formula, symmetry, case, method, result
La2ZnFeO6, R-3, -, r2SCAN+U, mean phonon frequency ⟨ω⟩ for La atoms 117 cm⁻¹; mean phonon frequency ⟨ω⟩ for Zn atoms 209 cm⁻¹; mean phonon frequency ⟨ω⟩ for Fe atoms 296 cm⁻¹; mean phonon frequency ⟨ω⟩ for O atoms 343 cm⁻¹
Bi2PuO4Te, P4/mmm, -, DFT-r2SCAN, minimum bismuth–oxygen bond distance d_min 2.31 Å; minimum plutonium–oxygen bond distance d_min 2.38 Å; minimum bismuth–tellurium bond distance d_min 3.44 Å
Ca4BiAsI2, P2/m, -, r2SCAN+rVV10, calculated band gap Eg 1.18 eV
Ru2ZrSi, Fm-3m, -, DFT-r2SCAN, ratio of bulk to shear moduli (K/G) 2.09; longitudinal wave velocity 6.54 km s⁻¹; transverse elastic wave velocity vt 3.53 km s⁻¹; vm 3.94 km s⁻¹; Debye temperature θD 479 K; lower limit of lattice thermal conductivity 1.3 W/m·K
InSnSb, P3m1, -, DFT-HSE06, lowest optical-branch frequency at the BZ center (negative for an imaginary mode) 73.09 cm⁻¹
SrLiCuO2, P-4m2, 2 + 2 superlattice, DFT-PBEsol, formation energy per atom -1.74 eV/atom
Pt2Au, I4/mmm, -, DFT-PBEsol, atomic volume 15.7 A^3/atom
MgRh2In2, P4/mbm, -, DFT-r2SCAN, principal EFG component Vzz at the Mg site 2.67 ×10²¹ V/m²; EFG asymmetry parameter η at the Mg site 0.00; magnitude of e²qQ/h at the Mg site 12.8 MHz; maximum magnesium nuclear quadrupole resonance (NQR) frequency 3.85 MHz; principal EFG component Vzz at the Rh site 1.84 ×10²¹ V/m²; EFG asymmetry parameter η at the Rh site 0.88